Simulation summary

MnGa2TeO8 in Cmmm by r2SCAN+U -> E_hull 32 meV/atom, calculated density 6.10 g/cc, spin-orbit-corrected formation energy per atom -1.751 eV atom⁻¹
R-3c NaNO3(0001) on R-3c GaF3(0001) by r2SCAN+rVV10 with HSE06 band edges -> VBM of NaNO₃ relative to GaF₃ 3.26 eV, CBM of NaNO₃ relative to GaF₃ 0.631 eV